{"compound": "Ag2TeS3", "space_group": "Cc", "method": "DFT (r2SCAN)", "remark": "signs depend on the cell's orientation", "electronic contribution to the Pockels coefficient r33 [pm/V]": 1.72, "electronic contribution to the Pockels coefficient r21 [pm/V]": -2.14, "electronic contribution to the Pockels coefficient r62 [pm/V]": -2.19, "electronic contribution to the Pockels coefficient r53 [pm/V]": -2.36, "electronic contribution to the Pockels coefficient r31 [pm/V]": -2.64, "electronic contribution to the Pockels coefficient r11 [pm/V]": 1.44}
{"compound": "Ti6C3S2", "space_group": "C2/m", "system": "-2% equibiaxial strain in (100)", "method": "MACE-MPA-0 (machine-learned potential)", "mean atomic volume [Å^3/atom]": 12.8}